r2SCAN run on Th2O(AsO3)(AsO4) (Cm) finished: heat of formation = -2.7 eV per atom
LDA run on Ga1 La4 Mg2 N2 Tl1 (I4/mmm) (remark: doubtful: it includes the strain energy of another functional's geometry) finished: heat of formation = -0.8 eV per atom
r²SCAN+rVV10 run on K2CeCu2Se4 (C2/m) finished: heat of formation = -1.3 eV per atom
r2SCAN run on Cu2 Mn2 Pd7 (Imm2) finished: heat of formation = -0.2 eV per atom